When BaPbF4 in P4/mmm, No. 123 is calculated with r2SCAN+rVV10, the formation energy is -3.39 eV/atom.
When MgSc2S4 thiospinel is calculated with r2SCAN+D3, the formation energy is -2.08 eV/atom.
We ran r2SCAN on Ba2CrCd2Sb2O2 in I4/mmm, No. 139 and found that its formation energy is -1.41 eV/atom.
When double perovskite Ba2YBiO6 is calculated with r2SCAN, the formation energy is -2.67 eV/atom.
When RbNaCd2Bi2 in Amm2, No. 38 is calculated with r2SCAN, the formation energy is -0.35 eV/atom.
When CaRhH3 in Pm-3m, No. 221 is calculated with r2SCAN, the formation energy is -0.65 eV/atom.
We ran PBE on EuNi5P3 in Cmcm, No. 63 and found that its formation energy is -0.78 eV/atom.
When MgBe5P4 in P2/m, No. 10 is calculated with r2SCAN, the formation energy is -0.44 eV/atom.